DFT results

Pt3Zn5Sn2 (P4/mmm) was studied in r2SCAN, where its net magnetic moment equals 0.00 μB/formula unit.
Within HSE06, Cu2SiO4 (I-42d, tetragonal) (remark: other calculations of this phase find no net moment) is found to have a magnetic moment of 2.00 μB per formula unit.
Within r²SCAN+U, MgCoF5 (C2/c, monoclinic) is found to have a net moment of 0.00 μB/formula unit.
Fe2OBr4 (C2/m, monoclinic) was studied in PBE+U, where its net magnetisation equals 0.00 μB per formula unit.
Within HSE06, ZnWN2 (P63/mmc) is found to have a total spin moment per formula unit of 0.00 μB.
NaVTeO5 (P2_1/c, monoclinic) was studied in r2SCAN, where its magnetic moment equals 0.00 μB per formula unit.
Within r2SCAN, Ta7Co6 mu phase is found to have a total magnetic moment of 1.02 μB/formula unit.
Within r2SCAN, LiMgTi3VN6 (C2, monoclinic) is found to have a net magnetic moment of 0.00 μB per formula unit.
DyFe5B2 (Immm, orthorhombic) was studied in r2SCAN (remark: 4f moments left out), where its total spin moment per formula unit equals 10.60 μB.
Within r2SCAN, HfMnFe6Al4 (C2/m, monoclinic) (remark: doubtful: it relaxed to a cell whose proportions differ from the given one's by over 8%; another spin order may be lower) is found to have a net moment of 14.72 μB/formula unit.
Within r2SCAN, WPtAg (P4/nmm, tetragonal) is found to have a magnetic moment of 0.00 μB per formula unit.
Within r²SCAN+rVV10, SmBi4 (P4/nbm, tetragonal) (remark: 4f moments left out) is found to have a total spin moment of 0.00 μB/formula unit.